DFT-HSE06 gives Na<sub>2</sub>ZnO<sub>2</sub> (P2<sub>1</sub>/c) a net moment per formula unit of 0.00 μB.